Simulation summary

TiRu4Si3 (Pmmm) was studied in mBEEF, where its unit cell volume (Z = 1) equals 100.8 Å³ and its volume per atom equals 12.60 Å³. Within r2SCAN+U, Na2SrCoV2O8 (P21/c, monoclinic) is found to have a unit cell volume (Z = 4) of 713.4 Å³. MgAl7 (Fm-3m) was studied in r2SCAN, where its unit cell volume equals 530.6 Å³ and its number of atoms in the cell equals 32. Within rVV10, MgAl2Se4 (R-3m, rhombohedral) is found to have a unit cell volume (hexagonal axes) of 520.5 Å³, a number of formula units Z of 3 and a volume per atom of 24.79 Å³.